MgHSCl [No. 186] was studied in r²SCAN+rVV10, where its volume of the unit cell equals 148.3 Å³ and its number of formula units Z equals 2.

Within r²SCAN+rVV10, La2SbTe [No. 123] is found to have a volume of the conventional unit cell of 136.8 Å³ and a number of formula units Z of 1.

Ag2GeS3 [No. 36] was studied in RPBE, where its unit cell volume (Z = 4) equals 580.6 Å³.

Within DFT (PBEsol), CsNaLa2O4 [No. 187] is found to have a unit-cell volume of 147.3 Å³ and a number of atoms in the cell of 8.

Th2Al [No. 140] was studied in DFT (PBEsol), where its conventional cell volume (12 atoms) equals 324.5 Å³ and its volume per atom equals 27.04 Å³.

RuIrNi2Al4 [No. 25] was studied in MS2, where its cell volume V equals 100.3 Å³ and its number of atoms in the cell equals 8.

Ti3CrTe6 [No. 148] was studied in PET-OMat-S (machine-learned potential), where its conventional cell volume (hexagonal axes, Z = 3) equals 745.1 Å³.

Within DFT (PBEsol), Y2ScAlO6 [No. 123] is found to have a cell volume V of 112.8 Å³ and a number of atoms in the cell of 10.

Within PET-MAD-S 1.6 (machine-learned potential), HfZr2Pt3 [No. 71] is found to have a unit-cell volume (Z = 2) of 227.8 Å³ and a volume per atom of 18.98 Å³.

Within DFT (PBEsol), arsenopyrite-type rhodium diantimonide is found to have a volume of the unit cell of 259.9 Å³ and a number of formula units Z of 4.

NaLi2As [No. 160] was studied in DFT (PBEsol), where its unit cell volume (hexagonal axes) equals 247.6 Å³ and its number of formula units Z equals 3.

Within DFT (r2SCAN), Pb2SrCaTe4 [No. 10] is found to have a conventional cell volume of 282.6 Å³, a number of formula units Z of 1 and a volume per atom of 35.32 Å³.

Within rVV10, As2OS2 [Cmc21] is found to have a cell volume (Z = 4) of 408.2 Å³ and a volume per atom of 20.41 Å³.

Y2InN3 [P-3m1] was studied in PET-OMat-S (machine-learned potential), where its volume of the conventional unit cell (Z = 1) equals 84.79 Å³ and its volume per atom equals 14.13 Å³.

Within hybrid DFT (HSE06), UIr6Ge6 [No. 191] (remark: not the ground state) is found to have a volume of the conventional unit cell of 207.2 Å³, a number of atoms in the cell of 13 and a volume per atom of 15.94 Å³.

ReAlPb [No. 129] was studied in DFT (r2SCAN), where its volume of the unit cell equals 116.6 Å³, its number of atoms in the cell equals 6 and its volume per atom equals 19.44 Å³.

Rh2Sb [Fm-3m] was studied in LAK, where its unit-cell volume equals 226.8 Å³ and its number of atoms in the cell equals 12.

Within r²SCAN+rVV10, TcBr3 [P63/mcm] is found to have a unit cell volume of 221.4 Å³ and a number of formula units Z of 2.

Within DFT (PBEsol), BaSrBi [I4/mmm] is found to have a unit cell volume of 475.8 Å³, a number of formula units Z of 4 and a volume per atom of 39.65 Å³.

Within SevenNet-0 (machine-learned potential), Rb4Ta3NbO12 [No. 229] is found to have a unit cell volume (40 atoms) of 542.9 Å³.

Ti3SSe5 [No. 156] was studied in rVV10, where its cell volume (9 atoms) equals 197.8 Å³ and its volume per atom equals 21.97 Å³.

Sn4SSe2Te [No. 123] was studied in DFT (PBEsol), where its unit cell volume equals 215.9 Å³ and its number of formula units Z equals 1.

SrI2 (strontium iodide) [No. 62] was studied in vdW-DF3-opt2, where its cell volume V (12 atoms) equals 499.2 Å³.

BaTa2Se5S [No. 8] was studied in DFT (PBEsol), where its unit cell volume equals 522.1 Å³ and its number of formula units Z equals 2.

Cd3ZnSe4 [I-42m] was studied in hybrid DFT (HSE06), where its unit cell volume (16 atoms) equals 438.4 Å³.

Within PBE+D3(BJ), SnPtS4 [P3m1] is found to have a unit cell volume of 123.3 Å³, a number of formula units Z of 1 and a volume per atom of 20.54 Å³.

Within rSCAN, zincblende gallium bismuthide is found to have a conventional cell volume (Z = 4) of 255.9 Å³.

Within DFT (r2SCAN), MnRu3Ga2 [No. 164] is found to have a cell volume V of 80.22 Å³ and a number of atoms in the cell of 6.

KMn2O4 [No. 12] was studied in DFT (PBE), where its conventional cell volume (Z = 2) equals 188.3 Å³.

Ti2Ag3AuGa2 [P4mm] was studied in hybrid DFT (HSE06), where its unit cell volume equals 136.9 Å³ and its number of atoms in the cell equals 8.

Within hybrid DFT (HSE06), Mg2HgCdS4 [No. 121] is found to have a unit-cell volume of 386.1 Å³ and a number of formula units Z of 2.

Within DFT (r2SCAN), TlBa2Cu2AmO7 [No. 25] is found to have a conventional cell volume of 190.6 Å³, a number of formula units Z of 1 and a volume per atom of 14.66 Å³.